Computed values

r2SCAN+rVV10 predicts that TcSCl3 (P1) has a first-neighbor distance r(S–S) of 2.01 Å, a Tc–S nearest-neighbor distance of 2.21 Å and a Tc–Cl nearest-neighbor distance of 2.26 Å.
r2SCAN meta-GGA predicts that quadruple perovskite NaCu3V4O12 has a Re ε_r at 633 nm wavelength of 4.8 and a dielectric loss factor ε″ at 633 nm wavelength of 8.0.
r2SCAN meta-GGA gives Ti2FeGa3 (P63/mmc) an E_f of -0.37 eV per atom.
r2SCAN meta-GGA gives zinc metaborate (C2/c) (temp. 600 K) a median speed of heat-carrying phonons along the highest-κ direction of 3.5 km/s and a median lifetime of phonons carrying heat along the best-conducting direction of 0.75 ps.